Simulation summary

- Cu2AgSbS4 (I-42m): HSE06 + spin-orbit coupling largest principal hole effective mass 0.68 m0, DOS effective mass m*_DOS (holes) 0.58 m0, effective valence band density of states (300 K) 1.1e+19 cm^-3